DFT results

Within r²SCAN with HSE06 band edges, a zinc vacancy in ordered ZnSiAs$_{1.5}$P$_{0.5}$ (C2) (Δμ at the growth limit of lowest defect ΔH$_{f}$) (remark: further charges may be stable) is found to have a defect formation energy E^f for a mid-gap Fermi level of 1.21 eV.
Within DFT-LDA, Au1 Ni2 Zn1 (P4/mmm) (P = 2.5 GPa) is found to have a mean atomic volume of 12 Å³/atom.
Within DFT (PBEsol), Pb3Si2 (R-3m) is found to have a mean atomic volume of 32 Å³/atom.
Within r²SCAN+rVV10, Pm-3m TiIr3(110) on F-43m GaAs(110) is found to have a minimum distance across the interface d$_{min}$ of 2.30 Å and an interface dipole (ID) of 0.175 eV.
Cs2 I4 Se1 (I4/mmm) (+2.4% biaxial strain in (001), no Poisson relaxation) was studied in CHGNet 0.3.0+D3(BJ) (machine-learned potential), where its frequency of the lowest Γ-point optical mode (negative values denote imaginary frequencies) equals -27.27 cm^-1.
Within r2SCAN meta-GGA, Cu10Mn2Sb4S13 (I-42m) is found to have a valence-band hole effective mass within the ab plane of 1.8 mₑ and a hole effective mass along the c axis of 2.8 mₑ.
Within HSE06 hybrid DFT, As2 Be2 Mg1 (P$\bar{3}$m1) is found to have a calculated bandgap energy of 1.0 eV.
Within HSE06 hybrid DFT, Nd3Ga5O12 (Ia-3d) (remark: 4f levels left out) is found to have a calculated bandgap energy of 5.0 eV.
Ag3 Cl1 I2 (P3m1) was studied in r²SCAN+rVV10, where its electron mass m* in the basal (ab) plane equals 0.27 mₑ and its conduction-band effective mass along c equals 0.23 mₑ.
Within DFT (PBEsol), In2 Mg3 Pt3 (P6$_{3}$/mcm) is found to have an average DOS within approximately ±0.4 eV of the Fermi level of 0.362 states/eV per atom.
Mg7Zn2Ga2 (C2/m) was studied in r2SCAN meta-GGA, where its imaginary part of the interband dielectric function at 0.5 eV equals 155, its imaginary part of the interband dielectric function at 0.75 eV equals 97, its imaginary part of the interband dielectric function at 1 eV equals 79, its imaginary part of the interband dielectric function at 1.25 eV equals 53, its imaginary part of the interband dielectric function at 1.5 eV equals 40 and its imaginary part of the interband dielectric function at 2 eV equals 21.
Within r2SCAN meta-GGA, Ba3 Bi2 Mg1 O9 (P$\bar{3}$m1) is found to have a N(E$_{F}$) with SOC of 0.012 per eV per atom.
Within r2SCAN meta-GGA, Ta4Pd (Fmmm) is found to have a mean atomic volume of 17 Å³/atom.
Within revTPSS, CsErZnSe3 (Cmcm) is found to have a formation energy of -1.5 eV/atom.
Within r2SCAN meta-GGA, Ac2 N4 Pa1 (Pbam) is found to have a local magnetic moment on Pa of 0.09 Bohr magnetons.
Within r2SCAN meta-GGA, C2 Mg1 Zr3 (P6$_{3}$/mmc) is found to have a formation energy of -0.7 eV/atom.
Within r2SCAN meta-GGA, TiGa$_{3}$ on AlGaN$_{2}$ (0001) is found to have an interface energy of 0.98 J/m^2.
Within r2SCAN meta-GGA, Bi1 O6 Sc1 W1 (P$\bar{3}$1c) is found to have a valence-band hole effective mass within the ab plane of 0.54 mₑ and a hole effective mass along the c axis of 0.61 mₑ.
Within r2SCAN meta-GGA, Ba3 O9 Sb2 Zn1 (P$\bar{3}$m1) is found to have an average partial charge on barium by Bader partitioning of 1.59 e, an average partial charge on zinc by Bader partitioning of 1.43 e, an average partial charge on antimony by Bader partitioning of 3.00 e and an average partial charge on oxygen by Bader partitioning of -1.36 e.
Within r2SCAN meta-GGA, C1 Cr1 Ta1 (P3m1) (+1.5% biaxial strain in (11$\bar{2}$0), no Poisson relaxation) is found to have an average nearest-neighbor distance ⟨d$_{NN}$⟩ of 2.052 Å, a distance from chromium to the closest atom in its first coordination shell of 1.992 Å and a longest Cr bond length in the first coordination shell of 2.012 Å.
Within r2SCAN meta-GGA, Cu2 Li2 S4 U1 (C2/m) is found to have a magnitude of e²qQ/h at the Cu site of 1.94 MHz and a maximum copper nuclear quadrupole resonance (NQR) frequency of 1.11 MHz.
Al1 Ge1 Ni1 (F$\bar{4}$3m) was studied in r2SCAN meta-GGA, where its calculated bandgap energy equals 0.0 eV.
S1 Zn1 (P3m1) was studied in r2SCAN meta-GGA, where its convex hull distance ΔE$_{hull}$ equals 0.0 meV atom⁻¹, its E$_{coh}$ per atom equals 3.19 eV/atom and its ρ equals 4.13 g/cm3. Experimentally, S1 Zn1 (phase not stated) has a cohesive energy of 615.51 kJ/mol (standard enthalpy of atomisation at 298 K) and a density of 4.06 g/cm³ (298 K).
Holes in Mg2Rh5AlB2 (P4/mbm) was studied in r²SCAN + SOC (remark: The undoped crystal's own electrons and holes change the coefficient by 10 μV/K or more up to 10²¹ per cm³ at 300 K, up to 10²¹ at 600 K and up to 10²¹ at 900 K, and the second set's often at heavier doping and lower temperature too. Those values hang on the overlap, and on giving electrons and holes the same relaxation time. r2SCAN can close a real gap), where its Seebeck coefficient at 900 K and a carrier concentration of 1e+18 cm⁻³ equals 23 uV/K, its Seebeck coefficient at 900 K and a carrier concentration of 1e+19 cm⁻³ equals 23 uV/K, its Seebeck coefficient at 900 K and a carrier concentration of 1e+20 cm⁻³ equals 23 uV/K and its Seebeck coefficient at 900 K and a carrier concentration of 1e+21 cm⁻³ equals 20 uV/K.
Cs2USe2Br2 (I4/mmm) was studied in r²SCAN+rVV10 shifted to the HSE06 gap, where its ordinary-ray index of refraction at a wavelength of 589 nm equals 2.67 and its refractive index for 589 nm light polarised parallel to the c-axis equals 1.92.
Within r2SCAN meta-GGA, Ca1 O6 Si1 Te1 (P312) is found to have a magnetization M of 0.0 μ_B/atom.
Bi3 Rh1 Sr1 (Pmn2$_{1}$) was studied in r²SCAN+rVV10, where its nearest-neighbour bond length d(Rh–Bi) equals 2.66 Å and its nearest-neighbour bond length d(Sr–Rh) equals 3.26 Å.
Within HSEsol, AlIn2N3 (Cmc21) is found to have a calculated bandgap energy of 2.0 eV.
Ti3Ag (Pm-3n) was studied in DFT (PBEsol), where its average DOS within approximately ±0.2 eV of the Fermi level equals 1.194 states/eV per atom.
Within r²SCAN+U, Tl2MoCl2F4 (C2/m) is found to have a convex hull distance ΔE$_{hull}$ of 0.0 meV atom⁻¹, a ρ of 5.72 g/cm3 and a spin-orbit-corrected formation energy per atom of -2.012 eV/atom.
Al2 Ba3 Pd4 (C2/m) was studied in r2SCAN meta-GGA, where its maximum ρλ over the transport axes equals 41.9 ×10⁻¹⁶ Ω m².
a-Hf$_{26.4}$Al$_{7.1}$Zr$_{3.7}$O$_{46.4}$N$_{16.3}$ was studied in r²SCAN+rVV10 (remark: a learned potential made the glass), where its c$_{v}$ (harmonic, 100 K) equals 0.120 kJ/(kg K), its c$_{v}$ (harmonic, 150 K) equals 0.180 kJ/(kg K), its c$_{v}$ (harmonic, 200 K) equals 0.229 kJ/(kg K), its c$_{v}$ (harmonic, 250 K) equals 0.267 kJ/(kg K), its c$_{v}$ (harmonic, 300 K) equals 0.295 kJ/(kg K) and its c$_{v}$ (harmonic, 400 K) equals 0.332 kJ/(kg K).